First-principles data

Ca6Sr2Ba [P42/mnm] by r2SCAN => Vzz at the Ba nucleus -2.50 ×10²¹ V/m², Ba-site field-gradient asymmetry parameter 0.41, magnitude of e²qQ/h at the Ba site 14.3 MHz, highest Ba NQR frequency 7.33 MHz, Vzz at the Sr nucleus -0.95 ×10²¹ V/m², Sr-site field-gradient asymmetry parameter 0.28
RhNi2Sc8 [C2/m] by r2SCAN => Vzz at the Ni nucleus -2.59 ×10²¹ V/m², Ni-site field-gradient asymmetry parameter 0.65, magnitude of e²qQ/h at the Ni site 10.1 MHz, highest Ni NQR frequency 5.41 MHz, Vzz at the Rh nucleus 5.73 ×10²¹ V/m², Rh-site field-gradient asymmetry parameter 0.60
ScCsGeBr6 [P312] by r²SCAN+rVV10 => Vzz at the Cs nucleus -5.54 ×10²¹ V/m², Cs-site field-gradient asymmetry parameter 0.00, magnitude of e²qQ/h at the Cs site 0.460 MHz, highest Cs NQR frequency 0.099 MHz, Vzz at the Sc nucleus -0.184 ×10²¹ V/m², Sc-site field-gradient asymmetry parameter 0.00
Al8Hf3Sc [P3m1] by r2SCAN => Vzz at the Sc nucleus -0.91 ×10²¹ V/m², Sc-site field-gradient asymmetry parameter 0.00, magnitude of e²qQ/h at the Sc site 4.87 MHz, highest Sc NQR frequency 1.04 MHz
Cu2YCa2 [P4/mbm] by r2SCAN => Vzz at the Cu nucleus -2.30 ×10²¹ V/m², Cu-site field-gradient asymmetry parameter 0.17, magnitude of e²qQ/h at the Cu site 12.2 MHz, highest Cu NQR frequency 6.15 MHz
RhAsS [Pca21] by r2SCAN => Vzz at the Rh nucleus -3.40 ×10²¹ V/m², Rh-site field-gradient asymmetry parameter 0.12, Vzz at the As nucleus 24.5 ×10²¹ V/m², As-site field-gradient asymmetry parameter 0.04, magnitude of e²qQ/h at the As site 184 MHz, highest As NQR frequency 92.0 MHz
In5NiMg8 [I-4] by r2SCAN => Vzz at the Ni nucleus -0.35 ×10²¹ V/m², Ni-site field-gradient asymmetry parameter 0.00, magnitude of e²qQ/h at the Ni site 1.37 MHz, highest Ni NQR frequency 0.687 MHz
ZnAg2LiCl6 [P1] by r2SCAN => Vzz at the Li nucleus 0.08 ×10²¹ V/m², Li-site field-gradient asymmetry parameter 0.34, magnitude of e²qQ/h at the Li site 0.075 MHz, highest Li NQR frequency 0.038 MHz, Vzz at the Zn nucleus 3.94 ×10²¹ V/m², Zn-site field-gradient asymmetry parameter 0.38
Ba5SrZn4 [P4/mmm] by r2SCAN => Vzz at the Sr nucleus -0.72 ×10²¹ V/m², Sr-site field-gradient asymmetry parameter 0.00, magnitude of e²qQ/h at the Sr site 5.29 MHz, highest Sr NQR frequency 0.882 MHz
ScIrPdGa [I-4m2] by r2SCAN => Vzz at the Sc nucleus -0.80 ×10²¹ V/m², Sc-site field-gradient asymmetry parameter 0.00, magnitude of e²qQ/h at the Sc site 4.26 MHz, highest Sc NQR frequency 0.912 MHz, Vzz at the Pd nucleus 4.16 ×10²¹ V/m², Pd-site field-gradient asymmetry parameter 0.00
Ga2ZnSr4 [I4/mmm] by r2SCAN => Vzz at the Sr nucleus 5.05 ×10²¹ V/m², Sr-site field-gradient asymmetry parameter 0.34, magnitude of e²qQ/h at the Sr site 37.2 MHz, highest Sr NQR frequency 6.14 MHz, Vzz at the Zn nucleus -2.28 ×10²¹ V/m², Zn-site field-gradient asymmetry parameter 0.00
(NHXeSF5)(AsF6) [P-1] by r²SCAN+rVV10 => Vzz at the As nucleus 3.24 ×10²¹ V/m², As-site field-gradient asymmetry parameter 0.11, magnitude of e²qQ/h at the As site 24.3 MHz, highest As NQR frequency 12.2 MHz, Vzz at the N nucleus -13.0 ×10²¹ V/m², N-site field-gradient asymmetry parameter 0.86
alpha-Ca2SiO5H2 by r2SCAN => Vzz at the Si nucleus 3.88 ×10²¹ V/m², Si-site field-gradient asymmetry parameter 0.34
TlPmSe2O8 [C2/m] by r2SCAN => Vzz at the Tl nucleus -5.76 ×10²¹ V/m², Tl-site field-gradient asymmetry parameter 0.06, Vzz at the Se nucleus -5.90 ×10²¹ V/m², Se-site field-gradient asymmetry parameter 0.20
Ga6Pd7Hf4 [Im-3m] by r2SCAN => Vzz at the Hf nucleus 35.5 ×10²¹ V/m², Hf-site field-gradient asymmetry parameter 0.00, magnitude of e²qQ/h at the Hf site 2896 MHz, highest Hf NQR frequency 621 MHz, Vzz at the Ga nucleus 1.96 ×10²¹ V/m², Ga-site field-gradient asymmetry parameter 0.00
Zn4Ni4Sr3 [I-43m] by r2SCAN => Vzz at the Sr nucleus -9.20 ×10²¹ V/m², Sr-site field-gradient asymmetry parameter 0.00, magnitude of e²qQ/h at the Sr site 67.8 MHz, highest Sr NQR frequency 11.3 MHz, Vzz at the Ni nucleus -1.21 ×10²¹ V/m², Ni-site field-gradient asymmetry parameter 0.00